DFT results

[HSE06 hybrid DFT] AlGa2La3Mg3Si3 [C2]: volume of the conventional unit cell (24 atoms) = 565.3 Å³
[r2SCAN meta-GGA] Mg5ZnO6 [Cmmm]: volume of the conventional unit cell = 223.9 Å³, number of formula units Z = 2
[r²SCAN+U] BaBr6RbU [P-31c]: volume of the conventional unit cell = 793.4 Å³, number of atoms in the cell = 18
[r²SCAN+rVV10] Nb4Se8Ti [P6_3/mmc]: volume of the conventional unit cell = 534.8 Å³, number of formula units Z = 2
[MACE-MPA-0 (machine-learned potential)] Ni4O8SiSn [F-43m]: volume of the conventional unit cell = 595.5 Å³, number of formula units Z = 4
[r2SCAN meta-GGA] ClF6 [Im-3m]: volume of the conventional unit cell (Z = 2) = 199.5 Å³
[r2SCAN meta-GGA] sulvanite copper niobium sulfide [P-43m]: volume of the conventional unit cell = 165.1 Å³, number of formula units Z = 1
[r2SCAN meta-GGA] Cr2GeSn [P2_1/m]: volume of the conventional unit cell = 853.0 Å³, number of formula units Z = 12, volume per atom = 17.77 Å³
[revPBE] calcium gallate [Pna2_1]: volume of the conventional unit cell = 782.9 Å³, number of formula units Z = 8
[r²SCAN+U] NiO6PdTe [P4_2nm]: volume of the conventional unit cell (18 atoms) = 193.1 Å³
[HSE06 hybrid DFT] O5Os2 [C2/m]: volume of the conventional unit cell (Z = 2) = 177.1 Å³
[r2SCAN meta-GGA] Cm2Fe3Ge [R-3m]: volume of the conventional unit cell (hexagonal axes) = 313.6 Å³, number of atoms in the cell = 18
[r2SCAN meta-GGA] B3Ga5P8 [R3m]: volume of the conventional unit cell (hexagonal axes) = 815.0 Å³, number of formula units Z = 3
[r2SCAN meta-GGA] AlCoNi2 [I4/mmm]: volume of the conventional unit cell = 89.28 Å³, number of atoms in the cell = 8
[MACE-MPA-0 (machine-learned potential)] CuGe2InO6 [R3]: volume of the conventional unit cell (hexagonal axes, Z = 3) = 336.5 Å³, volume per atom = 11.22 Å³
[r2SCAN meta-GGA] C3Mg2N6Zn [C2/m]: volume of the conventional unit cell (24 atoms) = 257.8 Å³
[BEEF-vdW] FeSn3Sr [Fmm2] (remark: doubtful): volume of the conventional unit cell (Z = 4) = 526.3 Å³
[r2SCAN meta-GGA] Ba2Sb6Si [C2/m]: volume of the conventional unit cell = 1207 Å³, number of atoms in the cell = 36
[r2SCAN meta-GGA] MgSi [Pnma]: volume of the conventional unit cell (8 atoms) = 151.0 Å³, volume per atom = 18.88 Å³
[DFT (PBEsol)] Al3Cu2Ir [Cmmm]: volume of the conventional unit cell = 156.8 Å³, number of formula units Z = 2
[r2SCAN meta-GGA] Ni2O9Sr6 [I4/m]: volume of the conventional unit cell = 518.5 Å³, number of atoms in the cell = 34
[HISS] CNbSiZr [P-6m2]: volume of the conventional unit cell = 117.1 Å³, number of formula units Z = 2
[DFT (PBEsol)] MoPd2 [R-3m]: volume of the conventional unit cell (hexagonal axes, 9 atoms) = 132.7 Å³
[DFT (PBE)] BCo6NZn2 [P4/mmm]: volume of the conventional unit cell (10 atoms) = 106.0 Å³
[PET-OMat-S (machine-learned potential)] Au3Si2Y [P6/mmm]: volume of the conventional unit cell = 115.6 Å³, number of atoms in the cell = 6
[SevenNet-0 (machine-learned potential)] CdHfPd2 [Fm-3m]: volume of the conventional unit cell (16 atoms) = 284.2 Å³, volume per atom = 17.76 Å³
[r2SCAN meta-GGA] GaInTi10Zn8 [I4/mmm]: volume of the conventional unit cell = 623.0 Å³, number of formula units Z = 2, volume per atom = 15.58 Å³
[r2SCAN meta-GGA] ScTaN2O [Cmmm]: volume of the conventional unit cell = 327.6 Å³, number of formula units Z = 4
[r²SCAN+rVV10] Bi4SeY5 [I4/m]: volume of the conventional unit cell (Z = 2) = 593.6 Å³
[DFT (PBEsol)] AlGaGeMgN4 [Ima2]: volume of the conventional unit cell = 365.4 Å³, number of atoms in the cell = 32, volume per atom = 11.42 Å³
[r²SCAN+rVV10] AgGa2Se4 [I-4]: volume of the conventional unit cell (Z = 2) = 348.0 Å³
[r2SCAN meta-GGA] AgBaF5 [P-1]: volume of the conventional unit cell = 213.2 Å³, number of atoms in the cell = 14